Calculated properties

| crystal | space group | system | functional | remark | result |
|---|---|---|---|---|---|
| L12 Pt3Sc | Pm-3m | - | PET-OMAD-S (machine-learned potential) | - | bulk elastic modulus 201 GPa |
| ScInN2 | R-3m | - | GGA-PBE | - | hole effective mass (harmonic mean over directions) 0.415 mₑ |
| Sr2NbO3N | Cmc21 | - | HSE | - | total magnetic moment per atom 0.00 μB per atom |
| Zr2TiSiO8 | I-4m2 | biaxial ε∥ = +2%, (001) plane | B3LYP | - | calculated direct gap Eg,dir 5.461 eV |
| GeBi2Te4 | R-3m | 2D form, 1 monolayer | LDA | - | surface EA 4.30 eV |
| BrCl (bromine chloride) | P31 | - | HSE06+D3 | - | enthalpy of formation -0.08 eV/atom |
| CrPCl | - | 2D form, ΔL/L0 = +3% along the in-plane direction orthogonal to a shortest lattice vector, other dimensions clamped | GGA-PBEsol | doubtful | IP 6.12 eV |
| Ag2Al | Cmcm | - | r²SCAN | - | enthalpy of formation -0.05 eV/atom |
| GeSb2Se2Te2 | R3m | 2D form, number of layers: 2 | rVV10 | - | cleaving energy 0.68 J m-2 |
| MgBeO2 | P3m1 | +1.5% uniaxial strain along [1-100] | GGA-PBEsol | - | static εr 11.3 |
| double perovskite Nd2ZnTiO6 | - | - | HSE | 4f levels left out | calculated band gap 4.71 eV |
| CoMnFeTaO6 | P1 | - | r²SCAN | - | calculated band gap 0.36 eV |